{"formula": "C15 TaV2", "sg": "#227", "xc": "r2SCAN+D4", "Ta spin moment [μ_B]": 0.00, "V spin moment [μ_B]": 0.00}